Q: What does r2SCAN meta-GGA give for orthorhombic BaGa₂Te₄ (barium gallium telluride) [#66] (with the lattice vectors of SrGa₂Te₄) (remark: without LO-TO splitting)?
A: The ω_max(Γ) is 240 1/cm.

Q: What does r2SCAN+U+rVV10 give for tetragonal V₃As₂O₉ [#100] (remark: without LO-TO splitting)?
A: The ω_max(Γ) is 931 1/cm.

Task: estimate the r2SCAN+D3(BJ) result for trigonal As₂Se₃ [#164] (external pressure of 4 GPa) (remark: without LO-TO splitting).
Answer: ω_max(Γ) 273 1/cm

Q: What does r2SCAN meta-GGA give for tetragonal Sr₄SbTe₂Cl [#139] (under biaxial strain of -1.2% in the (100) plane) (remark: without LO-TO splitting)?
A: The ω_max(Γ) is 148 1/cm.

Task: estimate the r2SCAN+D3(BJ) result for orthorhombic VClBr₃ [#31] (external pressure of 3 GPa) (remark: without LO-TO splitting).
Answer: ω_max(Γ) 479 1/cm

Q: What does MACE-MPA-0 (machine-learned potential) give for rhombohedral SrB₂PbO₆ [#148] (remark: without LO-TO splitting)?
A: The ω_max(Γ) is 1119 1/cm.

Q: What does GGA-PBEsol give for orthorhombic Co-Cu-Sn compound CoCuSn₈ [#21] (with the lattice vectors of CuPtSn₈) (remark: without LO-TO splitting)?
A: The ω_max(Γ) is 183 1/cm.

Task: estimate the r2SCAN+rVV10 result for hexagonal Sb₂Si₃O₉ [#176] (remark: without LO-TO splitting).
Answer: ω_max(Γ) 1085 1/cm

Task: estimate the GGA-PBEsol result for Cs3RbSe2 [P-4m2] (remark: without LO-TO splitting).
Answer: ω_max(Γ) 106 1/cm

Task: estimate the GGA-PBEsol result for tetragonal Zr-Ni-Co compound Zr₄NiCo [#97] (remark: without LO-TO splitting).
Answer: ω_max(Γ) 209 1/cm

Q: What does HSE06 hybrid DFT give for ZrTaNiSi3 [Amm2] (remark: without LO-TO splitting)?
A: The ω_max(Γ) is 391 1/cm.

Task: estimate the BEEF-vdW result for SrPt2Cu3 [P6/mmm] (on the lattice of SrPt2Au3) (remark: without LO-TO splitting).
Answer: ω_max(Γ) 131 1/cm

Q: What does r2SCAN+rVV10 give for rhombohedral TlSnBr₃ (thallium tin bromide) [#161] (remark: has imaginary modes; without LO-TO splitting)?
A: The ω_max(Γ) is 181 1/cm.

Task: estimate the GGA-PBEsol result for tetragonal Y₅AsSb₄ [#139] (remark: without LO-TO splitting).
Answer: ω_max(Γ) 196 1/cm

Task: estimate the GGA-PBEsol result for Ga2AlP2Sb [P3m1] (at 1.5 GPa) (remark: without LO-TO splitting).
Answer: ω_max(Γ) 427 1/cm

Task: estimate the MACE-MPA-0+D3(BJ) (machine-learned potential) result for trigonal AlAsSiSe [#156] (remark: without LO-TO splitting).
Answer: ω_max(Γ) 460 1/cm